Y$_{3}$C$_{2}$ [R$\bar{3}$c]
functional: r2SCAN
real dielectric function ε$_{1}$(633 nm): 6.0
Im(ε) at 633 nm: 11

copper germanide [Imm2]
functional: r2SCAN
real dielectric function ε$_{1}$(633 nm): -14
Im(ε) at 633 nm: 23

NiAs-type chromium monotelluride
functional: r2SCAN
real dielectric function ε$_{1}$(633 nm): 1.1
Im(ε) at 633 nm: 4.1

CaPtAuAl5 [Imm2]
functional: r2SCAN
real dielectric function ε$_{1}$(633 nm): 1.8
Im(ε) at 633 nm: 23

LiAcAgGe$_{2}$ [I$\bar{4}$m2]
functional: r2SCAN
real dielectric function ε$_{1}$(633 nm): 2.1
Im(ε) at 633 nm: 12

Ca$_{4}$Au$_{3}$Ge [I4/mmm]
functional: r2SCAN
real dielectric function ε$_{1}$(633 nm): -12
Im(ε) at 633 nm: 7.8

La$_{2}$Rh$_{3}$GeSi$_{4}$ [P$\bar{4}$m2]
functional: r2SCAN
real dielectric function ε$_{1}$(633 nm): -2.9
Im(ε) at 633 nm: 14

V$_{4}$Al$_{2}$CN [P$\bar{3}$m1]
functional: r2SCAN
real dielectric function ε$_{1}$(633 nm): 8.8
Im(ε) at 633 nm: 12

Mg$_{8}$In$_{3}$ [C2/m]
functional: r2SCAN
real dielectric function ε$_{1}$(633 nm): -34
Im(ε) at 633 nm: 19

Y$_{2}$PtGe$_{6}$ [Amm2]
functional: r2SCAN
real dielectric function ε$_{1}$(633 nm): -1.0
Im(ε) at 633 nm: 22

TbNiC$_{2}$ [Amm2]
functional: r2SCAN
real dielectric function ε$_{1}$(633 nm): 6.5
Im(ε) at 633 nm: 17

Ti2Rh3 [I4/mmm]
functional: r2SCAN
real dielectric function ε$_{1}$(633 nm): 12
Im(ε) at 633 nm: 18

Tb$_{3}$ReB$_{7}$ [Cmcm]
functional: r2SCAN
real dielectric function ε$_{1}$(633 nm): 8.5
Im(ε) at 633 nm: 13

LaMgSn [P4/nmm]
functional: r2SCAN
real dielectric function ε$_{1}$(633 nm): 10
Im(ε) at 633 nm: 23

TaNbWRu [F$\bar{4}$3m]
functional: r2SCAN
real dielectric function ε$_{1}$(633 nm): -11
Im(ε) at 633 nm: 49

Mg$_{2}$SnBi [P4/mmm]
functional: r2SCAN+rVV10
real dielectric function ε$_{1}$(633 nm): -13
Im(ε) at 633 nm: 5.6

Sc$_{5}$Pt$_{2}$Au [Pbam]
functional: r2SCAN
real dielectric function ε$_{1}$(633 nm): -2.9
Im(ε) at 633 nm: 13

KAgPb2 [Cmcm]
functional: r2SCAN
real dielectric function ε$_{1}$(633 nm): 1.3
Im(ε) at 633 nm: 20

CaYPd [I4mm]
functional: r2SCAN
real dielectric function ε$_{1}$(633 nm): -8.1
Im(ε) at 633 nm: 8.5

Ca$_{2}$Cu$_{17}$ [R$\bar{3}$m]
functional: r2SCAN
real dielectric function ε$_{1}$(633 nm): -9.5
Im(ε) at 633 nm: 8.8

Zr$_{3}$Rh$_{2}$PdZn$_{3}$ [P$\bar{6}$2m]
functional: r2SCAN
real dielectric function ε$_{1}$(633 nm): 2.9
Im(ε) at 633 nm: 20

SrZnGa$_{3}$ [I$\bar{4}$m2]
functional: r2SCAN
real dielectric function ε$_{1}$(633 nm): 10
Im(ε) at 633 nm: 28

Ca$_{2}$PdPt$_{3}$ [R$\bar{3}$m]
functional: r2SCAN
real dielectric function ε$_{1}$(633 nm): -8.2
Im(ε) at 633 nm: 16

Pd$_{3}$AuB [C2/m]
functional: r2SCAN
real dielectric function ε$_{1}$(633 nm): -6.8
Im(ε) at 633 nm: 14